## HfCoGa₅ (P4/mmm)
PBEsol+DMFT results
coefficient of the T-linear term in the electronic heat capacity: 6.097 mJ/(mol K²)